| formula | symmetry | system | method | result |
|---|---|---|---|---|
| K3GeSe3 | C2/m, No. 12 | (010) plane strained biaxially by -2.4% | r2SCAN | longest center-to-vertex distance in the Se coordination polyhedron 2.361 angstrom; out-of-plane strain normal to (010) 1.829 % |
| Y4AsP2Se | P2/m, No. 10 | (001) plane strained biaxially by +0.75% | r2SCAN | longest center-to-vertex distance in the Se coordination polyhedron 2.945 angstrom; out-of-plane strain normal to (001) -0.551 % |